{"compound": "Zn8P2SeS3Br2", "space_group": "P-4, #81", "method": "HSE06", "volume of the conventional unit cell (Z = 1) [Å³]": 354.7}
{"compound": "InGaGe2Te", "space_group": "Imma, #74", "method": "r2SCAN+rVV10", "cell volume V [Å³]": 558.0, "number of formula units Z": 4}
{"compound": "NbMo2O6", "space_group": "P42/mnm, #136", "method": "r2SCAN", "conventional cell volume (18 atoms) [Å³]": 207.0}
{"compound": "ZrWN2", "space_group": "P-3m1, #164", "method": "PBE", "unit cell volume (Z = 1) [Å³]": 44.80, "volume per atom [Å³]": 11.20}
{"compound": "SrTiNi2Sb2", "space_group": "R3m, #160", "method": "vdW-DF-cx", "cell volume V (hexagonal axes) [Å³]": 377.6, "number of formula units Z": 3}
{"compound": "tetragonal barium peroxide", "method": "PBE+D3", "conventional cell volume [Å³]": 103.9, "number of formula units Z": 2}
{"compound": "CdF2", "space_group": "P42/mnm", "method": "PBE", "cell volume V [Å³]": 97.83, "number of atoms in the cell": 6}
{"compound": "zinc-blende GaN", "space_group": "F-43m", "method": "PET-OMat-S (machine-learned potential)", "unit cell volume (Z = 4) [Å³]": 94.06}
{"compound": "MnPt7", "space_group": "Fm-3m, #225", "method": "r2SCAN", "unit cell volume (Z = 4) [Å³]": 485.4}
{"compound": "ZnCd2S2Se", "space_group": "P1", "method": "r2SCAN", "unit-cell volume (Z = 2) [Å³]": 259.5, "volume per atom [Å³]": 21.62}
{"compound": "NaYAs2O7", "space_group": "C2, #5", "method": "PBEsol", "volume of the conventional unit cell [Å³]": 317.0, "number of formula units Z": 2}
{"compound": "NaAs", "space_group": "P212121, #19", "method": "r2SCAN+rVV10", "cell volume [Å³]": 378.1, "number of atoms in the cell": 16}